First-principles data

germanium [#96] by HSE06 with spin-orbit coupling where it matters, averaged at 300 K, over all directions => average hole effective mass (HSE06) 0.29 m_0; vs observed: Ge (phase not stated): hole mass 0.37 m_e (4 K, density-of-states)
In2TeS4 [C2/m], carriers: both by HSE06 with spin-orbit coupling where it matters, averaged at 300 K, over all directions => average hole effective mass (HSE06) 1.42 m_0